Computed values

Q: What does r2SCAN-L give for scheelite-type LuVO<sub>4</sub> (under biaxial strain of +2.4% in the (110) plane)?
A: The strain energy E<sub>s</sub> is 9.012 meV atom⁻¹ and the average in-plane normal stress (+ tensile, − compressive) is 5.608 GPa.

Task: estimate the r2SCAN+rVV10 result for PaHfSe4 in C2/m.
Answer: layer-to-layer distance in the crystal 6.20 angstrom and shortest interlayer contact 3.76 angstrom

Task: estimate the r2SCAN+U result for monoclinic LiGaVO<sub>4</sub> in C2/m, #12.
Answer: size of the Ga NMR quadrupolar coupling C<sub>Q</sub> 20.6 MHz and max. NQR freq. (Ga) 10.6 MHz

Task: estimate the r²SCAN result for rhombohedral MnPt<sub>2</sub>Al<sub>4</sub> in R-3m, #166.
Answer: slope of ln(magnetic moment) vs. ln(volume) 0.68 and modulus of hydrostatic compression 150 GPa

Task: estimate the r²SCAN result for rhombohedral Na<sub>2</sub>Li<sub>2</sub>BaP<sub>2</sub> in R-3m, #166.
Answer: mean atomic volume 22.4 Å³/atom

Q: What does r2SCAN+rVV10 give for NiAl (110)/1L Sb<sub>2</sub>Te<sub>3</sub> (remark: the sheet didn't stay whole)?
A: The energy per unit area to separate the interface into unrelaxed slabs is 1.59 J/m^2, the equilibrium interlayer distance d<sub>eq</sub> is 2.39 angstrom, the WF of the contact is 4.88 eV and the vacuum level shift on adding the 2D layer is -0.408 eV.

Q: What does r2SCAN with HSE06 band edges give for a native nitrogen interstitial (N<sub>i</sub>) in cubic InN (atomic chemical potentials pinned by the products of host decomposition) (remark: further charges may be stable)?
A: The formation energy (E<sub>F</sub> = E<sub>g</sub>/2) is 2.22 eV.

Q: What does r²SCAN give for rhombohedral Pa<sub>6</sub>NpN<sub>12</sub> in R-3, #148 (T = 300 K)?
A: The lattice contribution to the thermal conductivity along a within one grain of size 100 nm is 5.1 W m⁻¹ K⁻¹, the grain-interior phonon thermal conductivity parallel to b at 100 nm grain size is 5.1 W m⁻¹ K⁻¹ and the κ<sub>L</sub> along c in a single 100 nm grain is 5.5 W m⁻¹ K⁻¹.

Q: What does r²SCAN give for rhombohedral Mg<sub>3</sub>MoO<sub>6</sub> in R-3, #148 (temperature: 300)?
A: The κ<sub>L</sub> along c at 300 K (r2SCAN-BTE) is 3.04 W m⁻¹ K⁻¹.

Task: estimate the LAK result for orthorhombic KBa<sub>2</sub>BiO<sub>5</sub> in Immm, #71 (under biaxial strain of -1.5% in the (010) plane).
Answer: strain energy E<sub>s</sub> 5.164 meV atom⁻¹ and average in-plane normal stress (+ tensile, − compressive) -2.584 GPa

Task: estimate the r²SCAN result for Zr2NiPdCu2Ga2 in P-4m2.
Answer: reflectance at 450 nm 45 %, reflectance at 550 nm 42 %, reflectance at 633 nm 46 % and reflectance at 650 nm 47 %

Task: estimate the PET-MAD, harmonic, on a structure that the potential relaxed and DFT didn't result for orthorhombic Pb<sub>2</sub>TiO<sub>6</sub> in Pbcn, #60.
Answer: lowest zone-center optical phonon frequency (MLIP, imaginary shown as negative) 54 1/cm, ML-potential frequency of the top Gamma-point phonon excluding the LO shift 714 1/cm, lowest phonon frequency at cell-doubling wavevectors from a machine-learning potential (negative if imaginary) 31 1/cm, imaginary soft-mode frequency from an ML potential (most negative value, 0 if none) 0 1/cm, highest phonon frequency from a machine-learned interatomic potential 714 1/cm and average vibrational frequency calculated with a machine-learned force field 330 1/cm